Calculated properties

[r2SCAN] Cd5Hg3S8 (P3m1), +0.8% biaxial strain in the (11-20) plane: cell parameter a = 4.197 angstrom, lattice parameter c = 27.42 angstrom, mass density = 5.689 g/cm³, mean distance to the closest neighbouring atom = 2.559 angstrom, shortest center-to-vertex distance in the Hg coordination polyhedron = 2.569 angstrom, maximum distance from Hg to its first-shell neighbors = 2.582 angstrom
[r2SCAN+rVV10 with HSE06 band edges] face-centered cubic Au(100)/antiferroelectric PbZrO3(001) (remark: this method failed a lab check: a barrier's change between two metals on one substrate): φBn = 1.53 eV, φBp = 2.00 eV
[r2SCAN+rVV10] orthorhombic Zn2SnO4(100) [spinel (110)] on top of rhombohedral RbLaS2(10-14): work of separation W_sep = 1.23 J/m², minimum interfacial distance = 2.19 angstrom, interfacial dipole energy = 0.50 eV
[revTPSS] Pd3InSn2 (P6/mmm), P6/mmm order with 30% unlike pairs: average DOS within approximately ±0.4 eV of the Fermi level = 0.465 states/eV per atom
[r2SCAN] NASICON-type TlTi2(PO4)3: electric field gradient Vzz at Tl = -13.3 ×10²¹ V/m², EFG asymmetry (Tl) = 0.00, electric field gradient Vzz at Ti = -0.84 ×10²¹ V/m², EFG asymmetry (Ti) = 0.00, absolute value of the nuclear quadrupole coupling constant of titanium = 5.03 MHz, highest Ti NQR frequency = 1.08 MHz
[r2SCAN] Sc3Zr2Bi3 (P63/mcm): minimum Sc–Bi interatomic distance = 2.92 angstrom, dNN(Zr–Zr) = 2.96 angstrom
[r2SCAN+rVV10] amorphous C65Si35 at 2.079 g/cm³ (remark: a learned potential made the glass): modulus of elasticity in tension = 152.535 GPa, mean coordination number = 3.420, average bond length d_avg = 1.807 angstrom, formation energy = 0.483 eV atom⁻¹, p = -4.141 GPa
[r2SCAN+rVV10] AgAuS2 (C2/m), at 300 K: median mean free path of heat carriers = 10 nm, median vg (heat carriers) = 1.8 km/s, thermal-conductivity-weighted median phonon lifetime = 5.7 ps
[GW (G₀W₀@r2SCAN)] Ba4ZrTi3O12 (R-3m): calculated minimum vertical gap between the valence and conduction bands = 4.03 eV, quasiparticle weight at the valence band maximum = 0.74, quasiparticle weight at the conduction band minimum = 0.77, calculated SOC-corrected band gap = 4.03 eV, calculated lowest direct bandgap including spin-orbit interaction = 4.03 eV
[r2SCAN] La2Pd2SiAs (P-6m2): g(EF) = 0.41 per eV per atom
[r2SCAN+rVV10] Ba2ZnSi2S7 (C2/c), at 300 K: median mean free path of heat carriers = 61 nm, median vg (heat carriers) = 2.3 km/s, thermal-conductivity-weighted median phonon lifetime = 24 ps
[HSE06] CsTiSnBr6 (C2): maximum magnitude of the atomic-sphere moment μ(Ti) = 0.87 μ_B
[r2SCAN] Na3Ag2HP4O14 (P-1): calculated band gap Eg = 1.0 eV
[r2SCAN with HSE06 band edges] CaGeO3 wollastonite, Va_O center, site 2i at 0.26 0.32 0.27, in the growth that favours it most (remark: further charges may be stable): formation energy for EF in the middle of the band gap = 0.45 eV
[r2SCAN] NaMgCuSe2 (P2/c): mean electronic dielectric constant ε∞ = 4.834, n_avg (long-wavelength limit, mean over directions) = 2.199
[HSE06 fit to orders] CaCrF5 (C2/c), transition: Néel: Curie–Weiss temperature ΘCW from a spin-model fit to HSE06 energies of magnetic orders = -10 K; vs measured: Curie-Weiss temperature -28 K (powder, magnetic susceptibility)